r²SCAN gives HfTiZn2In [Amm2] a conventional cell volume of 174.7 Å³ and a number of atoms in the cell of 10. r²SCAN gives Os2Si [Cmcm] a unit-cell volume of 158.4 Å³, a number of formula units Z of 4 and a volume per atom of 13.20 Å³.